Computed values

- Ir<sub>3</sub>CaGe<sub>7</sub> [R-3c]: r2SCAN R at λ = 450 nm 47 %, R at λ = 550 nm 48 %, R at λ = 633 nm 48 %, R at λ = 650 nm 48 %
- RhCoZrSc [F-43m]: r2SCAN occupation n_4d per Rh atom 8.3, Rh 4d-band center vs. E<sub>F</sub> (occupied states) -3.20 eV